Formula & Symmetry & Functional & Result \\
\hline
Fe2CoPt9 & P4/mmm & r2SCAN & energy above the hull (EAH) 0.0 meV atom⁻¹; E_coh per atom 5.68 eV/atom; total DOS at the Fermi energy 0.77 per eV per atom; band value of the electronic specific heat coefficient 21.7 mJ/(mol K²); ρ_calc 18.27 g/cm3; formation energy per atom including spin-orbit coupling -0.225 eV/atom \\
Ti2CdC MAX phase & - & r2SCAN & heat capacity at constant volume (50 K) 17.6 J/(mol K); heat capacity at constant volume (100 K) 40.8 J/(mol K); heat capacity at constant volume (200 K) 67.6 J/(mol K); heat capacity at constant volume (298 K) 80.8 J/(mol K); heat capacity at constant volume (600 K) 94.0 J/(mol K); heat capacity at constant volume (1000 K) 97.6 J/(mol K) \\
BaSn3S4 & Pm & r2SCAN+rVV10, harmonic, at constant volume & harmonic phonon specific heat Cph at 298 K using the r2SCAN functional 189.6 J/(mol K) \\
BaAu3Ge & P4/nmm & r2SCAN & energy above the hull (EAH) 0.0 meV atom⁻¹; E_coh per atom 3.82 eV/atom; total DOS at the Fermi energy 0.49 per eV per atom; band value of the electronic specific heat coefficient 5.80 mJ/(mol K²); ρ_calc 11.32 g/cm3; formation energy per atom including spin-orbit coupling -0.578 eV/atom \\